DFT results

formula & space group & functional & unit cell volume [Å³] & number of formula units Z & volume per atom [Å³] \\
\hline
monoclinic BaSrCa2Cl8 & P2/m, No. 10 & r2SCAN+rVV10 & 368.0 & 1 & 30.67 \\